monoclinic YCN2F (space group No. 11), n-type carriers | r2SCAN+SOC | thermoelectric power at 300 K and a carrier density of 1e+18 cm⁻³: -543 μV K⁻¹ | thermoelectric power at 300 K and a carrier density of 1e+19 cm⁻³: -346 μV K⁻¹ | thermoelectric power at 300 K and a carrier density of 1e+20 cm⁻³: -159 μV K⁻¹ | thermoelectric power at 300 K and a carrier density of 1e+21 cm⁻³: -39 μV K⁻¹
hexagonal ZrSrSi3O9 (space group No. 188), hole carriers | r2SCAN+SOC | thermoelectric power at 300 K and a carrier density of 1e+18 cm⁻³: 707 μV K⁻¹ | thermoelectric power at 300 K and a carrier density of 1e+19 cm⁻³: 509 μV K⁻¹ | thermoelectric power at 300 K and a carrier density of 1e+20 cm⁻³: 310 μV K⁻¹ | thermoelectric power at 300 K and a carrier density of 1e+21 cm⁻³: 116 μV K⁻¹
triclinic Bi4Ba8O17 (space group No. 1), hole carriers | r2SCAN+SOC (remark: The undoped crystal's own electrons and holes change the coefficient by 10 μV/K or more up to 10¹⁸ per cm³ at 900 K, and the second set's often at heavier doping and lower temperature too. Those values hang on the gap, and on giving electrons and holes the same relaxation time. r2SCAN usually makes a gap too narrow. HSE06 gives these bands a gap of 1.60 eV) | thermoelectric power at 300 K and a carrier density of 1e+18 cm⁻³: 495 μV K⁻¹ | thermoelectric power at 300 K and a carrier density of 1e+19 cm⁻³: 297 μV K⁻¹ | thermoelectric power at 300 K and a carrier density of 1e+20 cm⁻³: 104 μV K⁻¹ | thermoelectric power at 300 K and a carrier density of 1e+21 cm⁻³: 5 μV K⁻¹
triclinic Y2SrSi3O10 (space group No. 2), n-type carriers | r2SCAN+SOC | thermoelectric power at 300 K and a carrier density of 1e+18 cm⁻³: -405 μV K⁻¹ | thermoelectric power at 300 K and a carrier density of 1e+19 cm⁻³: -214 μV K⁻¹ | thermoelectric power at 300 K and a carrier density of 1e+20 cm⁻³: -70 μV K⁻¹
trirutile-type lithium hexafluorogermanate, hole carriers | HSE06+SOC | thermoelectric power at 300 K and a carrier density of 1e+18 cm⁻³: 655 μV K⁻¹ | thermoelectric power at 300 K and a carrier density of 1e+19 cm⁻³: 457 μV K⁻¹ | thermoelectric power at 300 K and a carrier density of 1e+20 cm⁻³: 263 μV K⁻¹ | thermoelectric power at 300 K and a carrier density of 1e+21 cm⁻³: 100 μV K⁻¹
rhombohedral ScY2LaSe6 (space group No. 146), hole carriers | HSE06+SOC | thermoelectric power at 300 K and a carrier density of 1e+18 cm⁻³: 446 μV K⁻¹ | thermoelectric power at 300 K and a carrier density of 1e+19 cm⁻³: 258 μV K⁻¹ | thermoelectric power at 300 K and a carrier density of 1e+20 cm⁻³: 128 μV K⁻¹ | thermoelectric power at 300 K and a carrier density of 1e+21 cm⁻³: 54 μV K⁻¹
orthorhombic AlSr3Sb3 (space group No. 64), hole carriers | HSE06+SOC | thermoelectric power at 300 K and a carrier density of 1e+18 cm⁻³: 458 μV K⁻¹ | thermoelectric power at 300 K and a carrier density of 1e+19 cm⁻³: 267 μV K⁻¹ | thermoelectric power at 300 K and a carrier density of 1e+20 cm⁻³: 106 μV K⁻¹ | thermoelectric power at 300 K and a carrier density of 1e+21 cm⁻³: 23 μV K⁻¹
Nb2SbO7F (space group Cmmm), holes | r2SCAN+SOC | thermoelectric power at 300 K and a carrier density of 1e+18 cm⁻³: 687 μV K⁻¹ | thermoelectric power at 300 K and a carrier density of 1e+19 cm⁻³: 488 μV K⁻¹ | thermoelectric power at 300 K and a carrier density of 1e+20 cm⁻³: 292 μV K⁻¹ | thermoelectric power at 300 K and a carrier density of 1e+21 cm⁻³: 109 μV K⁻¹
tetragonal Bi3O2S3 (space group No. 139), hole carriers | r2SCAN+SOC (remark: The undoped crystal's own electrons and holes change the coefficient by 10 μV/K or more up to 10¹⁹ per cm³ at 300 K, up to 10²⁰ at 600 K and up to 10²¹ at 900 K, and the second set's often at heavier doping and lower temperature too. Those values, of which some even have their sign reversed, hang on the gap, and on giving electrons and holes the same relaxation time. r2SCAN usually makes a gap too narrow. HSE06 gives these bands a gap of 0.36 eV) | thermoelectric power at 300 K and a carrier density of 1e+18 cm⁻³: -174 μV K⁻¹ | thermoelectric power at 300 K and a carrier density of 1e+19 cm⁻³: -1 μV K⁻¹ | thermoelectric power at 300 K and a carrier density of 1e+20 cm⁻³: 209 μV K⁻¹ | thermoelectric power at 300 K and a carrier density of 1e+21 cm⁻³: 82 μV K⁻¹
In2Te3 (space group I41md), electrons | HSE06+SOC | thermoelectric power at 300 K and a carrier density of 1e+18 cm⁻³: -504 μV K⁻¹ | thermoelectric power at 300 K and a carrier density of 1e+19 cm⁻³: -308 μV K⁻¹ | thermoelectric power at 300 K and a carrier density of 1e+20 cm⁻³: -135 μV K⁻¹ | thermoelectric power at 300 K and a carrier density of 1e+21 cm⁻³: -38 μV K⁻¹
monoclinic C8H6Br2HgN4 (space group No. 14), hole carriers | r2SCAN+SOC | thermoelectric power at 300 K and a carrier density of 1e+18 cm⁻³: 560 μV K⁻¹ | thermoelectric power at 300 K and a carrier density of 1e+19 cm⁻³: 364 μV K⁻¹ | thermoelectric power at 300 K and a carrier density of 1e+20 cm⁻³: 189 μV K⁻¹ | thermoelectric power at 300 K and a carrier density of 1e+21 cm⁻³: 91 μV K⁻¹
Ba6TeSe3S2 (space group C2/m), electrons | r2SCAN+SOC | thermoelectric power at 300 K and a carrier density of 1e+18 cm⁻³: -497 μV K⁻¹ | thermoelectric power at 300 K and a carrier density of 1e+19 cm⁻³: -302 μV K⁻¹ | thermoelectric power at 300 K and a carrier density of 1e+20 cm⁻³: -127 μV K⁻¹ | thermoelectric power at 300 K and a carrier density of 1e+21 cm⁻³: -30 μV K⁻¹